{"formula": "As2EuIn2", "sg": "P63/mmc, No. 194", "xc": "r²SCAN+rVV10", "Pugh's ductility index (B/G)": 1.69, "longitudinal elastic wave velocity (vl) [km s⁻¹]": 3.87, "transverse elastic wave velocity vt [km s⁻¹]": 2.23, "average sound velocity [km s⁻¹]": 2.47, "Debye temperature θD [K]": 244, "minimum lattice thermal conductivity [W/m·K]": 0.51}
{"formula": "HfMnO3", "sg": "R-3, No. 148", "case": "on the lattice of MnPtO3", "xc": "DFT (PBEsol)", "maximum spin magnetic moment on a single atom [μB]": 4.085}
{"formula": "BaO6RhTa", "sg": "P312, No. 149", "case": "(11-20) surface, 10.5 Å film", "xc": "DFT-LDA", "surface electron affinity [eV]": 5.97}
{"formula": "FLaSe2", "sg": "Imma, No. 74", "xc": "r2SCAN meta-GGA", "average La Bader charge [e]": 2.07, "average Se Bader charge [e]": -0.63, "average F Bader charge [e]": -0.81}
{"formula": "Ga2PdRhTi2", "sg": "P-6m2, No. 187", "case": "neutral Ga vacancy (V_Ga) (next to 3 Pd, 2 Rh and 6 Ti), 36-atom cell", "xc": "r2SCAN meta-GGA", "mean outward NN displacement Δr around the defect [Å]": -0.144, "displacement d_max of the most displaced host atom [Å]": 0.649}
{"formula": "As2Bi24O41", "sg": "P222, No. 16", "xc": "r2SCAN meta-GGA", "As–O nearest-neighbor distance [Å]": 1.70, "Bi–O nearest-neighbor distance [Å]": 2.08}
{"formula": "rhombohedral LiRhO2(0001) with a bcc Mo(110) overlayer", "xc": "r²SCAN+rVV10", "shortest interfacial contact distance [Å]": 2.65, "interface dipole potential step ΔV [eV]": 2.63}
{"formula": "orthorhombic perovskite SZO", "sg": "Pnma, No. 62", "case": "(010) surface, terminated by SrO over O, from the bulk band edges", "xc": "HSE06 hybrid DFT", "surface electron affinity [eV]": -0.25}
{"formula": "ordered GaAs0.8Sb0.2", "sg": "Imm2, No. 44", "xc": "GFN1-xTB (tight binding)", "lowest zone-center optical phonon frequency (negative if imaginary) [1/cm]": 34.98}
{"formula": "orthorhombic dicalcium silicide", "case": "Ca self-interstitial (Ca_i)", "xc": "HSE06 hybrid DFT", "remark": "further charges may be stable", "E(+/2+) - E_VBM [eV]": 0.68, "E_CBM - E(+/2+) [eV]": 0.03, "E(0/+) - E_VBM [eV]": 0.71, "E_CBM - E(0/+) [eV]": 0.00}
{"formula": "C6H6FeN3O2S", "sg": "P-1, No. 2", "xc": "r²SCAN+rVV10", "computed band gap [eV]": 1.67}
{"formula": "ordered Cd0.25Zn0.75S", "sg": "P-43m, No. 215", "case": "antisite S on the Zn sublattice (S_Zn)", "xc": "r²SCAN with HSE06 band edges", "number of singly occupied orbitals in the +2 charge state": 0.00, "number of singly occupied orbitals in the +1 charge state": 1, "number of singly occupied orbitals in the 0 charge state": 0.00, "number of singly occupied orbitals in the -1 charge state": 1, "number of singly occupied orbitals in the -2 charge state": 0.00}
{"formula": "gallium germanium telluride", "sg": "R-3m, No. 166", "case": "Te vacancy (V_Te)", "xc": "HSE06 hybrid DFT", "remark": "further charges may be stable", "E(2-/0) - E_VBM [eV]": 0.62, "E_CBM - E(2-/0) [eV]": 0.28}
{"formula": "La2P3Rh4Sc", "sg": "P-4m2, No. 115", "xc": "r2SCAN meta-GGA", "La 5d electron count per atom (filled states)": 2.2, "mean energy of the filled lanthanum 5d states measured from the Fermi level [eV]": -2.97, "La 4f electron count per atom (filled states)": 0.2, "mean energy of the filled lanthanum 4f states measured from the Fermi level [eV]": -2.16, "Sc 3d electron count per atom (filled states)": 1.8, "mean energy of the filled scandium 3d states measured from the Fermi level [eV]": -2.72}
{"formula": "Ni4PtTi", "sg": "P6/mmm, No. 191", "xc": "r2SCAN meta-GGA", "dNN(Ni–Ni) [Å]": 2.34, "Ti–Pt nearest-neighbor distance [Å]": 2.54}
{"formula": "IrRu2", "sg": "Pnma, No. 62", "xc": "r2SCAN meta-GGA", "L* (CIELAB colour)": 87, "color coordinate a*": -2, "b* value": -3, "metric chroma C*ab": 4}
{"formula": "CuAu-I ordered InGaAs2", "sg": "P-4m2", "xc": "r²SCAN+rVV10 and r²SCAN", "average electronic dielectric constant": 12.61}
{"formula": "lanthanum tantalate", "sg": "Cmc21, No. 36", "case": "+3% biaxial strain in the (100) plane, other dimensions held", "xc": "HSE06 hybrid DFT", "computed band gap [eV]": 5.02}
{"formula": "junction between InP0.625As0.375 and Al0.5625In0.4375As grown on InP(001)", "xc": "HSE06 + SOC", "conduction band offset ΔEc (positive if lower in InP0.625As0.375) [eV]": 0.490, "valence band offset ΔEv (positive if lower in Al0.5625In0.4375As) [eV]": 0.082, "computed band gap of InP0.625As0.375 [eV]": 0.956, "computed band gap of Al0.5625In0.4375As [eV]": 1.528}
{"formula": "CuFeSb", "sg": "R3m, No. 160", "case": "(11-20) surface, 8.1 Å film", "xc": "DFT (PBEsol)", "electronic density of states near the Fermi level (within about 0.2 eV) [states/eV per atom]": 0.643, "spin polarization ratio near the Fermi energy [%]": -21.08, "maximum spin magnetic moment on a single atom [μB]": 2.849}
{"formula": "CaCu2InS4", "sg": "I-42m", "xc": "r2SCAN meta-GGA", "D_calc [g/cc]": 4.277, "nearest-neighbor distance averaged over all atoms [Å]": 2.447, "cell parameter a [Å]": 6.490, "length of lattice vector c [Å]": 7.563, "average of the 4 shortest interatomic distances from the Cu site [Å]": 2.353}
{"formula": "Ga3Mg3Rh2Ru", "sg": "P-62m, No. 189", "xc": "r2SCAN meta-GGA", "Ga quadrupolar coupling magnitude [MHz]": 31.9, "highest-frequency Ga NQR line [MHz]": 17.3}
{"formula": "S6Ta3Ti", "sg": "P6322, No. 182", "xc": "r2SCAN meta-GGA", "magnetization M [μB per atom]": 0.10}
{"formula": "ordered Zr0.5Ti0.5B2", "sg": "P6/mmm, No. 191", "xc": "r2SCAN meta-GGA", "Zr 4d electron count per atom (filled states)": 3.0, "mean energy of the filled zirconium 4d states measured from the Fermi level [eV]": -3.68, "Ti 3d electron count per atom (filled states)": 2.8, "mean energy of the filled titanium 3d states measured from the Fermi level [eV]": -3.33, "B 2p electron count per atom (filled states)": 2.5, "mean energy of the filled boron 2p states measured from the Fermi level [eV]": -5.06}
{"formula": "Ba3InO9Ti2", "sg": "P-3m1, No. 164", "xc": "r2SCAN meta-GGA", "cell parameter a [Å]": 5.768, "length of lattice vector c [Å]": 7.086}
{"formula": "IrTa2W", "sg": "P4/mmm, No. 123", "xc": "r2SCAN meta-GGA", "second-order elastic constant C11 [GPa]": 410, "second-order elastic constant C12 [GPa]": 215, "second-order elastic constant C13 [GPa]": 210, "second-order elastic constant C33 [GPa]": 402, "second-order elastic constant C44 [GPa]": 109, "second-order elastic constant C66 [GPa]": 151}
{"formula": "Ga2InN3", "sg": "Cc, No. 9", "xc": "r2SCAN meta-GGA", "V/N [Å³/atom]": 12.6}
{"formula": "Mg8Au3Sn2", "sg": "Cmmm", "xc": "r2SCAN meta-GGA", "formation energy per atom [eV/atom]": -0.37}
{"formula": "KRbS", "sg": "Pnma, No. 62", "case": "S vacancy (V_S)", "xc": "DD-RSH-CAM", "remark": "further charges may be stable", "E(+/2+) - E_VBM [eV]": 2.02, "E_CBM - E(+/2+) [eV]": 2.70, "E(0/+) - E_VBM [eV]": 3.40, "E_CBM - E(0/+) [eV]": 1.32}
{"formula": "orthorhombic SiSe2(010) with a Heusler Co2MnGe(110) overlayer", "xc": "r²SCAN+rVV10", "remark": "this method failed a lab check: work of separation", "interfacial work of separation [J/m²]": 0.64}
{"formula": "O4PbPt", "sg": "I41md, No. 109", "xc": "MACE-MPA-0 (machine-learned potential)", "remark": "without LO-TO splitting", "highest phonon wavenumber at q = 0 (without LO–TO splitting) [1/cm]": 607}
{"formula": "PbSiGe2", "sg": "Pmm2", "xc": "MACE-MPA-0 (machine-learned potential)", "lowest zone-center optical phonon frequency (negative if imaginary) [1/cm]": 39.87}